Calculated properties

compound & space group & case & functional & surface energy σ [J/m²] \\
\hline
PbIBr & Pnma & (301) face & r²SCAN+rVV10 & 0.2 \\